{"compound": "Cu7Al3", "space_group": "C2/m, no. 12", "method": "r2SCAN meta-GGA", "average net Bader charge per Cu atom [e]": -0.66, "average net Bader charge per Al atom [e]": 1.53}
{"compound": "AuGa2", "space_group": "Fm-3m", "method": "r2SCAN meta-GGA", "average net Bader charge per Au atom [e]": -1.14, "average net Bader charge per Ga atom [e]": 0.57}
{"compound": "AgRhSnS4", "space_group": "Imma", "method": "r2SCAN meta-GGA", "average net Bader charge per Ag atom [e]": 0.46, "average net Bader charge per Rh atom [e]": 0.65, "average net Bader charge per Sn atom [e]": 1.64, "average net Bader charge per S atom [e]": -0.69}
{"compound": "CrPd6Te", "space_group": "P4/mmm, no. 123", "method": "r2SCAN meta-GGA", "average net Bader charge per Cr atom [e]": 1.01, "average net Bader charge per Pd atom [e]": -0.23, "average net Bader charge per Te atom [e]": 0.35}
{"compound": "NbSiSb", "space_group": "P4/nmm, no. 129", "method": "r2SCAN meta-GGA", "average net Bader charge per Nb atom [e]": 0.91, "average net Bader charge per Si atom [e]": -0.41, "average net Bader charge per Sb atom [e]": -0.50}
{"compound": "BeInF3", "space_group": "Pnma", "method": "r2SCAN meta-GGA", "average net Bader charge per Be atom [e]": 1.78, "average net Bader charge per In atom [e]": 0.94, "average net Bader charge per F atom [e]": -0.91}
{"compound": "TlAsOF4", "space_group": "P21/c, no. 14", "method": "r2SCAN meta-GGA", "average net Bader charge per Tl atom [e]": 0.94, "average net Bader charge per As atom [e]": 3.10, "average net Bader charge per O atom [e]": -1.17, "average net Bader charge per F atom [e]": -0.72}
{"compound": "SrPtPoO6", "space_group": "P312, no. 149", "method": "r2SCAN meta-GGA", "average net Bader charge per Sr atom [e]": 1.71, "average net Bader charge per Pt atom [e]": 1.72, "average net Bader charge per Po atom [e]": 2.84, "average net Bader charge per O atom [e]": -1.05}
{"compound": "Ba2CaO2Cl2", "space_group": "I4/mmm, no. 139", "method": "r2SCAN meta-GGA", "average net Bader charge per Ba atom [e]": 1.55, "average net Bader charge per Ca atom [e]": 1.51, "average net Bader charge per O atom [e]": -1.48, "average net Bader charge per Cl atom [e]": -0.83}
{"compound": "HfPdPtAu", "space_group": "I-4m2, no. 119", "method": "r2SCAN meta-GGA", "average net Bader charge per Hf atom [e]": 1.92, "average net Bader charge per Pd atom [e]": -0.41, "average net Bader charge per Pt atom [e]": -0.88, "average net Bader charge per Au atom [e]": -0.64}
{"compound": "LaPu2N4", "space_group": "Cmc21, no. 36", "method": "r2SCAN meta-GGA", "average net Bader charge per La atom [e]": 1.91, "average net Bader charge per Pu atom [e]": 2.05, "average net Bader charge per N atom [e]": -1.50}
{"compound": "TiTa2Ru5B2", "space_group": "P4/mbm", "method": "r2SCAN meta-GGA", "average net Bader charge per Ti atom [e]": 1.44, "average net Bader charge per Ta atom [e]": 1.45, "average net Bader charge per Ru atom [e]": -0.76, "average net Bader charge per B atom [e]": -0.28}
{"compound": "FrCu3O2", "space_group": "P-3m1, no. 164", "method": "r2SCAN meta-GGA", "average net Bader charge per Fr atom [e]": 0.84, "average net Bader charge per Cu atom [e]": 0.47, "average net Bader charge per O atom [e]": -1.12}
{"compound": "BaZnSi", "space_group": "P63/mmc, no. 194", "method": "r2SCAN meta-GGA", "average net Bader charge per Ba atom [e]": 1.26, "average net Bader charge per Zn atom [e]": -0.16, "average net Bader charge per Si atom [e]": -1.10}
{"compound": "Sr2AgAu3Bi4", "space_group": "P-4m2, no. 115", "method": "r2SCAN+rVV10", "average net Bader charge per Sr atom [e]": 1.47, "average net Bader charge per Ag atom [e]": -0.14, "average net Bader charge per Au atom [e]": -0.84, "average net Bader charge per Bi atom [e]": -0.07}
{"compound": "Rb4AcPa3O12", "space_group": "Im-3m, no. 229", "method": "r2SCAN meta-GGA", "average net Bader charge per Rb atom [e]": 0.85, "average net Bader charge per Ac atom [e]": 2.32, "average net Bader charge per Pa atom [e]": 2.95, "average net Bader charge per O atom [e]": -1.22}
{"compound": "ScMgIrZn", "space_group": "F-43m", "method": "r2SCAN meta-GGA", "average net Bader charge per Sc atom [e]": 1.56, "average net Bader charge per Mg atom [e]": 1.59, "average net Bader charge per Ir atom [e]": -2.48, "average net Bader charge per Zn atom [e]": -0.67}
{"compound": "Rb3SbO3Se", "space_group": "R3c", "method": "r2SCAN+rVV10", "average net Bader charge per Rb atom [e]": 0.84, "average net Bader charge per Sb atom [e]": 2.38, "average net Bader charge per O atom [e]": -1.30, "average net Bader charge per Se atom [e]": -0.98}
{"compound": "SrCoGa6", "space_group": "P4/mmm, no. 123", "method": "r2SCAN meta-GGA", "average net Bader charge per Sr atom [e]": 1.32, "average net Bader charge per Co atom [e]": -0.55, "average net Bader charge per Ga atom [e]": -0.13}
{"compound": "LaHfNi4Al2", "space_group": "P-6m2, no. 187", "method": "r2SCAN meta-GGA", "average net Bader charge per La atom [e]": 1.35, "average net Bader charge per Hf atom [e]": 1.61, "average net Bader charge per Ni atom [e]": -1.49, "average net Bader charge per Al atom [e]": 1.51}
{"compound": "Ti2O3", "space_group": "Immm, no. 71", "method": "r2SCAN+U", "average net Bader charge per Ti atom [e]": 2.03, "average net Bader charge per O atom [e]": -1.36}
{"compound": "InSb4F13", "space_group": "I-4, no. 82", "method": "r2SCAN meta-GGA", "average net Bader charge per In atom [e]": 0.99, "average net Bader charge per Sb atom [e]": 2.24, "average net Bader charge per F atom [e]": -0.77}
{"compound": "SrAu2Ga", "space_group": "R-3m, no. 166", "method": "r2SCAN meta-GGA", "average net Bader charge per Sr atom [e]": 1.47, "average net Bader charge per Au atom [e]": -0.94, "average net Bader charge per Ga atom [e]": 0.42}
{"compound": "Mg2RhSn", "space_group": "P63/mmc, no. 194", "method": "r2SCAN meta-GGA", "average net Bader charge per Mg atom [e]": 1.52, "average net Bader charge per Rh atom [e]": -2.60, "average net Bader charge per Sn atom [e]": -0.44}